crystal	symmetry	method	energy above hull [meV/atom]	cohesive energy [eV/atom]	states at Fermi level [per eV per atom]	unenhanced Sommerfeld coefficient [mJ/(mol K²)]	density [g/cm³]
SrMnAs2	P4/nmm	DFT (r2SCAN)	35	3.60	0.17	1.60	5.24